compound	method	remark	result
NiAl(110) contact to CuGaO$_{2}$(01$\bar{1}$2)	r²SCAN+rVV10 with HSE06 band edges	this method failed a lab check: a barrier's change between two metals on one substrate	electron barrier 0.89 eV; hole barrier 1.55 eV
Ti$_{6}$O(0001) contact to BaSi$_{2}$O$_{5}$(100)	r²SCAN+rVV10 with HSE06 band edges	this method failed a lab check: a barrier's change between two metals on one substrate	electron barrier 0.606 eV; hole barrier 6.07 eV
TaB$_{2}$(10$\bar{1}$1) contact to Gd$_{2}$O$_{3}$(110)	r²SCAN+rVV10 with HSE06 band edges	this method failed a lab check: a barrier's change between two metals on one substrate; 4f levels left out	electron barrier 1.92 eV; hole barrier 3.47 eV
CoGa on ZnO(000-1)	r²SCAN with HSE06 band edges	this method failed its lab check	electron barrier 0.23 eV; hole barrier 2.27 eV
Y$_{3}$Si$_{5}$ contact on Si(111)	r²SCAN with HSE06 band edges	-	electron barrier 0.193 eV; hole barrier 0.926 eV
FeCo(110) contact to ZnF$_{2}$(100)	r²SCAN+rVV10 with HSE06 band edges	this method failed a lab check: a barrier's change between two metals on one substrate	electron barrier 1.14 eV; hole barrier 5.02 eV
LuPd(110) contact to LiBr(110), coincidence cell 2	r²SCAN+rVV10 with HSE06 band edges	this method failed a lab check: a barrier's change between two metals on one substrate	electron barrier 2.12 eV; hole barrier 4.01 eV
AuGa contact on AlP(110)	r²SCAN with HSE06 band edges	this method failed its lab check	electron barrier 1.01 eV; hole barrier 1.24 eV
1L-GaS/graphite	r²SCAN+rVV10 with HSE06 band edges	this method failed a lab check: a barrier's change between two contacts, against spectra	electron barrier 1.003 eV; hole barrier 2.272 eV
Cu(111)/YVO$_{4}$(110) (zircon type)	r²SCAN+rVV10 with HSE06 band edges	-	electron barrier 0.374 eV
NbSi$_{2}$(10$\bar{1}$0) contact to CdCl$_{2}$(0001)	r²SCAN+rVV10 with HSE06 band edges	this method failed a lab check: a barrier's change between two metals on one substrate	electron barrier 0.28 eV; hole barrier 4.58 eV
TiAl$_{2}$ contact on In$_{2}$AsP(001)	r²SCAN with HSE06 band edges	this method failed its lab check	electron barrier -0.05 eV; hole barrier 0.80 eV